Na₆CS (space group No. 187) / SevenNet-l3i5 (machine-learned potential) / conventional cell volume (Z = 1): 170.0 Å³
MnFe3CoNi3 (space group Imm2) / PBEsol / cell volume V (16 atoms): 170.3 Å³
lead sesquioxide (Pb₂O₃) (space group No. 14) / PBEsol / conventional cell volume (20 atoms): 307.1 Å³
CdZnSSe (space group Pmn21) / r²SCAN / unit-cell volume: 191.9 Å³ / number of atoms in the cell: 8
TaWMo (space group No. 129) / r²SCAN / unit cell volume (Z = 2): 98.28 Å³ / volume per atom: 16.38 Å³
wurtzite cadmium selenide (space group No. 186) / PET-OMAD-S+D3(BJ) (machine-learned potential) / cell volume V: 109.0 Å³ / number of formula units Z: 2 / volume per atom: 27.26 Å³
CuZr2MoN4 (space group P21/m) / r²SCAN / unit cell volume: 976.8 Å³ / number of formula units Z: 10
MgCdGe2P3As (space group P1) / PET-OMAD-S (machine-learned potential) / volume of the unit cell: 181.1 Å³ / number of formula units Z: 1 / volume per atom: 22.64 Å³